* ReCrO3F3 in P1: r2SCAN+U shear modulus G 47.2 GPa, modulus of elasticity 96.5 GPa
* WVB2 in Amm2: r²SCAN shear modulus G 233 GPa, modulus of elasticity 566 GPa
* Pt7Cu in Fm-3m: PBE shear modulus G 72 GPa, modulus of elasticity 197 GPa
* AlCuNi3Si3 in Pmm2: r²SCAN shear modulus G 74 GPa, modulus of elasticity 192 GPa
* Cr2EuSi2 in I4/mmm: r²SCAN shear modulus G 61.8 GPa, modulus of elasticity 148 GPa
* NpLi4O5 in I4/m: r²SCAN shear modulus G 59.4 GPa, modulus of elasticity 146 GPa
* SnTh3N in Pm-3m: r²SCAN shear modulus G 35 GPa, modulus of elasticity 94 GPa
* rock-salt TiN: PBE shear modulus G 187 GPa, modulus of elasticity 459 GPa [expt.: shear modulus 173 GPa (Brillouin scattering), Young's modulus 450 GPa (298 K)]
* PtScP in F-43m: r2SCAN+rVV10 shear modulus G 50 GPa, modulus of elasticity 135 GPa
* NP-SnPtLa: PBE shear modulus G 33 GPa, modulus of elasticity 88 GPa
* BaCdPb in P63/mmc: r²SCAN shear modulus G 23 GPa, modulus of elasticity 54 GPa
* elpasolite BiAgCs2Cl6: r2SCAN+rVV10 shear modulus G 12 GPa, modulus of elasticity 32 GPa
* GdRhIn in P-62m: r²SCAN shear modulus G 32 GPa, modulus of elasticity 86 GPa
* praseodymium gallium garnet (Ga5Pr3O12): PBEsol shear modulus G 77 GPa, modulus of elasticity 199 GPa
* PbBaF6 in R-3: r2SCAN+rVV10 shear modulus G 27 GPa, modulus of elasticity 68 GPa
* half-Heusler PtScSb: r²SCAN shear modulus G 60 GPa, modulus of elasticity 156 GPa